{"compound": "PtNiAgAl3", "space_group": "#99", "method": "PBEsol+DMFT", "Sommerfeld coefficient γ [mJ/(mol K²)]": 4.332}
{"compound": "VTe3", "space_group": "#63", "system": "at a pressure of 2 GPa", "method": "PBEsol+DMFT", "Sommerfeld coefficient γ [mJ/(mol K²)]": 5.824}
{"compound": "Pb2HfNbO6", "space_group": "#160", "method": "PBEsol+DMFT", "Sommerfeld coefficient γ [mJ/(mol K²)]": 18.72}
{"compound": "CoGa2", "space_group": "Fddd", "method": "PBEsol+DMFT", "Sommerfeld coefficient γ [mJ/(mol K²)]": 5.019}
{"compound": "RhCo3Ni2Pt6", "space_group": "#139", "method": "PBEsol+DMFT", "Sommerfeld coefficient γ [mJ/(mol K²)]": 167.0}
{"compound": "Nb2Cu3Al", "space_group": "#194", "method": "PBEsol+DMFT", "Sommerfeld coefficient γ [mJ/(mol K²)]": 27.198}
{"compound": "cubic Ni4N", "method": "PBEsol+DMFT", "Sommerfeld coefficient γ [mJ/(mol K²)]": 27.885}
{"compound": "MoPt2", "space_group": "Immm", "method": "PBEsol+DMFT", "Sommerfeld coefficient γ [mJ/(mol K²)]": 4.701}
{"compound": "V2Co3", "space_group": "#139", "method": "PBEsol+DMFT", "Sommerfeld coefficient γ [mJ/(mol K²)]": 36.065}
{"compound": "VMnIrNi", "space_group": "#47", "method": "PBEsol+DMFT", "Sommerfeld coefficient γ [mJ/(mol K²)]": 24.220}
{"compound": "TaWFe4", "space_group": "#164", "method": "PBEsol+DMFT", "Sommerfeld coefficient γ [mJ/(mol K²)]": 39.054}
{"compound": "CoRu5Sn6", "space_group": "#12", "method": "PBEsol+DMFT", "Sommerfeld coefficient γ [mJ/(mol K²)]": 73.44}